Simulation summary

- F6 Ni1 Sc1 (R-3): r²SCAN+U single-axis rms displacement u_rms (Ni, 0 K) 0.039 Å, single-axis rms displacement u_rms (Sc, 0 K) 0.043 Å, single-axis rms displacement u_rms (F, 0 K) 0.065 Å
- Li9 N1 S3 (Pm-3m): r2SCAN single-axis rms displacement u_rms (Li, 0 K) 0.090 Å, single-axis rms displacement u_rms (N, 0 K) 0.059 Å, single-axis rms displacement u_rms (S, 0 K) 0.053 Å
- B1 Cs1 O8 P2 Zn1 (P-1): r2SCAN single-axis rms displacement u_rms (Cs, 0 K) 0.052 Å, single-axis rms displacement u_rms (Zn, 0 K) 0.045 Å, single-axis rms displacement u_rms (B, 0 K) 0.053 Å, single-axis rms displacement u_rms (P, 0 K) 0.042 Å, single-axis rms displacement u_rms (O, 0 K) 0.061 Å
- Bi2 Cl1 Gd1 O4 (P4/mmm): r2SCAN single-axis rms displacement u_rms (Gd, 0 K) 0.032 Å, single-axis rms displacement u_rms (Bi, 0 K) 0.030 Å, single-axis rms displacement u_rms (O, 0 K) 0.056 Å, single-axis rms displacement u_rms (Cl, 0 K) 0.066 Å
- Cs2 O3 Sn2 (Pnma): r²SCAN+rVV10 single-axis rms displacement u_rms (Cs, 0 K) 0.048 Å, single-axis rms displacement u_rms (Sn, 0 K) 0.041 Å, single-axis rms displacement u_rms (O, 0 K) 0.067 Å
- Au1 Cl1 O1 (R-3): r2SCAN single-axis rms displacement u_rms (Au, 0 K) 0.031 Å, single-axis rms displacement u_rms (O, 0 K) 0.052 Å, single-axis rms displacement u_rms (Cl, 0 K) 0.063 Å
- FeCuSb (P4/nmm): r2SCAN single-axis rms displacement u_rms (Fe, 0 K) 0.044 Å, single-axis rms displacement u_rms (Cu, 0 K) 0.047 Å, single-axis rms displacement u_rms (Sb, 0 K) 0.036 Å
- GaF3 (R-3c): r2SCAN single-axis rms displacement u_rms (Ga, 0 K) 0.036 Å, single-axis rms displacement u_rms (F, 0 K) 0.060 Å